First-principles data

compound & symmetry & method & remark & ΔEf [eV per atom] \\
\hline
CrC6O6 & Pnma & optB88-vdW & - & -0.83 \\
In2Sb4Se4Te5 & Cm & optB86b-vdW & doubtful: it includes the strain energy of another functional's geometry & -0.22 \\
Sc4RhCo2Cd & R-3m, rhombohedral & r2SCAN & - & -0.46 \\
Rb2TlSbO4 & Imm2, orthorhombic & PBEsol & - & -1.36 \\